At the HSE06+D3 level, Ag4Hg3Sn2Se9 (P1) shows a total spin moment of 0.00 μB/formula unit.
According to PBE+U, Gd2FeGa8 (P4/mmm) has a total spin moment of 0.00 μB/formula unit.